First-principles data

Formula  Theory  Remark  Insulator density [g/cm³]  Insulator's optical permittivity
amorphous La0.6Ga0.4O1.5 on GaN  DFT (r2SCAN)  a learned potential made the glass  5.566  3.756
GaN with a Be$_{0.6}$Hf$_{0.4}$O$_{1.4}$ overlayer  DFT (r2SCAN)  a learned potential made the glass  6.359  3.496
amorphous Er0.8Ti0.2O0.97N0.42 on Ge  DFT (r2SCAN)  a learned potential made the glass; this method failed its lab check  7.825  4.629
amorphous Hf0.6Si0.4O2 on Si  DFT (r2SCAN)  a learned potential made the glass; this method failed its lab check  5.675  3.046
amorphous Lu0.6La0.4O1.5 on 4H-SiC  DFT (r2SCAN)  a learned potential made the glass  7.751  3.856
SiGe$_3$ with a Tm$_{0.7}$Al$_{0.3}$O$_{0.91}$N$_{0.39}$ overlayer  DFT (r2SCAN)  a learned potential made the glass; this method failed its lab check  7.761  4.187
4H-SiC with a Mg$_2$Sc$_2$O$_5$ overlayer  DFT (r2SCAN)  a learned potential made the glass  3.302  3.541
GaN with an Y$_{0.8}$Si$_{0.2}$O$_{1.6}$ overlayer  DFT (r2SCAN)  a learned potential made the glass  4.620  3.504